When tetragonal Rh4Zn2GaSn intermetallic (space group P4/mmm, #123) is calculated with r²SCAN, the heat of formation is -0.61 eV/atom. We ran r2SCAN+rVV10 on trigonal ordered Rb0.5K1.5NaBi (space group P3m1, #156) and found that its heat of formation is -0.52 eV/atom. When hexagonal Ac3RuO6(BO3) (space group P63, #173) is calculated with r²SCAN, the heat of formation is -2.84 eV/atom. When monoclinic ZrSnS2Se2 (space group Cm, #8) is calculated with LDA (remark: doubtful: it includes the strain energy of another functional's geometry), the heat of formation is -0.90 eV/atom. We ran PBEsol on rhombohedral PbCd3S2Se2 (space group R3m, #160) and found that its heat of formation is -0.49 eV/atom. We ran r2SCANh on orthorhombic HfZrO (hafnium zirconium oxide) (space group Cmmm, #65) and found that its heat of formation is -1.87 eV/atom. When monoclinic K2Ti2S5 (potassium titanium sulfide) (space group C2/c, #15) is calculated with r²SCAN, the heat of formation is -1.55 eV/atom. When YScCu4 (space group Immm) is calculated with r²SCAN, the heat of formation is -0.20 eV/atom. We ran r2SCAN+U on triclinic CaFe2(SeO3)4 (space group P1, #1) and found that its heat of formation is -1.44 eV/atom. When tetragonal Yb4P2O (space group I4/mmm, #139) is calculated with r²SCAN, the heat of formation is -2.18 eV/atom. We ran r²SCAN on orthorhombic Li3ReH6 (lithium rhenium hydride) (space group Cmc21, #36) and found that its heat of formation is -0.33 eV/atom. When orthorhombic CsIn3O5 (cesium indium oxide) (space group Pnma, #62) is calculated with r²SCAN, the heat of formation is -1.80 eV/atom. When orthorhombic ordered Sn0.5Ge0.5S (space group Pmc21, #26) is calculated with r2SCAN+rVV10, the heat of formation is -0.39 eV/atom. When delafossite CuGaO2 (space group R-3m) is calculated with r2SCAN+U+rVV10, the heat of formation is -1.61 eV/atom. We ran WC on B1-MoN (space group Fm-3m) (remark: doubtful: it includes the strain energy of another functional's geometry) and found that its heat of formation is -0.19 eV/atom. In experiments on MoN (phase not stated), the formation enthalpy is -70 kJ/mol. When HfCuZn (space group P-62m) is calculated with SevenNet-0 (machine-learned potential), the heat of formation is -0.22 eV/atom. When C16H14N2O2 (space group P-1) is calculated with r2SCAN+rVV10, the heat of formation is -0.10 eV/atom. We ran r²SCAN on orthorhombic Y2FeGe4 (yttrium iron germanide) (space group Amm2, #38) and found that its heat of formation is -0.58 eV/atom. When CaICl (space group C2/m) is calculated with LDA (remark: doubtful: it includes the strain energy of another functional's geometry), the heat of formation is -2.28 eV/atom. We ran PBEsol on orthorhombic AuGaTeSe (space group I212121, #24) and found that its heat of formation is -0.22 eV/atom. We ran r²SCAN on tetragonal Mn4Rh5C (manganese rhodium carbide) (space group P42/m, #84) and found that its heat of formation is -0.21 eV/atom. When CsNaZn2AsP (space group Pm) (2 + 2 superlattice) is calculated with PBEsol, the heat of formation is -0.38 eV/atom. When gamma-NiB4O7 is calculated with r2SCAN+U, the heat of formation is -2.42 eV/atom. When triclinic Co5(P2O7)4 (space group P-1, #2) is calculated with r2SCAN+U, the heat of formation is -1.91 eV/atom. When YNi3ZnAl (space group P2/m) is calculated with r²SCAN, the heat of formation is -0.49 eV/atom. When Ba4RhO6 (space group I4/mmm) is calculated with r²SCAN, the heat of formation is -2.37 eV/atom. When cubic Si4CF12 (space group I23, #197) is calculated with rev-vdW-DF2, the heat of formation is -2.83 eV/atom. We ran r²SCAN on tetragonal Sc2Si (scandium silicide) (space group I4/mcm, #140) and found that its heat of formation is -0.60 eV/atom. When cubic Rb2Sr2(CO3)3 (space group I213, #199) is calculated with r²SCAN, the heat of formation is -2.25 eV/atom. We ran r²SCAN on orthorhombic NaLi2AsO4 (space group Pmn21, #31) and found that its heat of formation is -2.02 eV/atom. When monoclinic Lu4PAsBiSb (space group P2/m, #10) is calculated with SOGGA, the heat of formation is -1.16 eV/atom. We ran r2SCAN+rVV10 on monoclinic Sn2ClF3 (space group P21/m, #11) and found that its heat of formation is -2.13 eV/atom.